- Y-Mg-Cu compound Y4MgCu5 (space group P4/mmm, tetragonal): DFT-r2SCAN lightness (L*) 77, color coordinate a* 1, CIELAB yellow-blue coordinate b* 10, chroma C* 10
- yttrium magnesium telluride (Y6Mg23Te) (space group Fm-3m, cubic): DFT-r2SCAN lightness (L*) 85, color coordinate a* 0.00, CIELAB yellow-blue coordinate b* -1, chroma C* 1
- Ti-Ta-Nb compound Ti4TaNb2 (space group P-1, triclinic): DFT-r2SCAN lightness (L*) 77, color coordinate a* 3, CIELAB yellow-blue coordinate b* 3, chroma C* 4
- Mg-Zr-Pd compound MgZr2Pd2 (space group P4/mbm, tetragonal): DFT-r2SCAN lightness (L*) 79, color coordinate a* 0.00, CIELAB yellow-blue coordinate b* 1, chroma C* 1
- Ba-Au-Zn-Sn compound Ba2Au6ZnSn (space group C2/m, monoclinic): DFT-r2SCAN lightness (L*) 83, color coordinate a* -1, CIELAB yellow-blue coordinate b* 5, chroma C* 5
- titanium tantalum indium carbide (TiTaInC) (space group P-3m1, trigonal): DFT-r2SCAN lightness (L*) 75, color coordinate a* -2, CIELAB yellow-blue coordinate b* 3, chroma C* 4
- Y-Zr-Zn compound YZr2Zn3 (space group P4/mmm, tetragonal): DFT-r2SCAN lightness (L*) 79, color coordinate a* -3, CIELAB yellow-blue coordinate b* 4, chroma C* 5
- Ca2PtGa7 (space group P-4m2): DFT-r2SCAN lightness (L*) 82, color coordinate a* -2, CIELAB yellow-blue coordinate b* -1, chroma C* 3
- titanium tungsten carbide (Ti2W2C3) (space group C2/m, monoclinic): DFT-r2SCAN lightness (L*) 77, color coordinate a* 0.00, CIELAB yellow-blue coordinate b* 3, chroma C* 3
- Ba2 C1 Ge2 Ru2 (space group C2/m, monoclinic): DFT-r2SCAN lightness (L*) 68, color coordinate a* 0.00, CIELAB yellow-blue coordinate b* -1, chroma C* 1
- Sr-Ca-Ni compound SrCaNi2 (space group Amm2, orthorhombic): DFT-r2SCAN lightness (L*) 75, color coordinate a* 0.00, CIELAB yellow-blue coordinate b* -3, chroma C* 3
- C2 S1 Sn1 Y4 (space group P-6m2, hexagonal): DFT-r2SCAN lightness (L*) 70, color coordinate a* 0.00, CIELAB yellow-blue coordinate b* 11, chroma C* 11